Simulation summary

crystal, space group, method, result
tetragonal CuCdSn2Sb4, I-4, r2SCAN, cell volume (16 atoms) 513.9 Å³
tetragonal ordered Sn0.25Ge0.75, I-42d, PBEsol, volume of the unit cell 408.3 Å³; number of atoms in the cell 16
ZnScO2, P-6m2, r2SCAN, unit cell volume (Z = 2) 111.0 Å³; volume per atom 13.87 Å³
tetragonal Li2EuSiO4, I-42m, PBE, conventional cell volume (Z = 2) 182.1 Å³; volume per atom 11.38 Å³
rhombohedral K6LaIrTa6O21, R-3, r²SCANh, "volume of the unit cell (hexagonal axes, 105 atoms) 1324 Å³; volume per atom 12.61 Å³"
trigonal GaAl2As3, P3m1, GFN1-xTB (tight binding), cell volume 134.6 Å³; number of formula units Z 1; volume per atom 22.44 Å³
LaAlO3, R3, SevenNet-0 (machine-learned potential), volume of the unit cell (hexagonal axes) 383.1 Å³; number of formula units Z 6
tetragonal HfMoSn, I4mm, r2SCAN, cell volume V 115.2 Å³; number of formula units Z 2; volume per atom 19.19 Å³
rhombohedral MgBi2ZrO6, R-3, LDA, conventional cell volume (hexagonal axes) 394.5 Å³; number of formula units Z 3
hexagonal CuZn2Ga, P6_3/mmc, HSE06, unit-cell volume 120.4 Å³; number of formula units Z 2
orthorhombic CrHf3N5, Cmcm, r2SCAN, volume of the unit cell (36 atoms) 402.1 Å³
monoclinic AgInW2O8, P2, PET-OMAD-S+D3(BJ) (machine-learned potential), unit cell volume 145.6 Å³; number of atoms in the cell 12